Computed values

| Formula | Space group | Method | Onset of direct absorption at 1 per μm [eV] | Theoretical onset above band gap [eV] | Onset of direct absorption at 10 per μm [eV] | Direct absorption at 589 nm [per μm] | Efficiency of an ideal solar cell 0.5 μm thick by direct absorption [%] |
|---|---|---|---|---|---|---|---|
| C₁₁H₁₃BrO₂Se | No. 9 | r2SCAN+rVV10 shifted to the HSE06 gap | 3.86 | 0.08 | 4.45 | 0.00 | 0.1 |
| GeAsS | Pnna | r2SCAN+rVV10 shifted to the HSE06 gap | 2.78 | 0.19 | 2.90 | 0.00 | 6.8 |
| KCd₂IO₆ | No. 146 | r2SCAN shifted to the HSE06 gap | 3.78 | 0.85 | 4.37 | 0.00 | 0.8 |
| CsBiZnF₆ | No. 163 | r2SCAN shifted to the HSE06 gap with spin–orbit coupling | 5.50 | 0.15 | 5.50 | 0.00 | 0.0 |
| CoAt₂ | No. 122 | r2SCAN+rVV10 shifted to the HSE06 gap | 2.92 | 0.15 | 3.01 | 0.00 | 5.2 |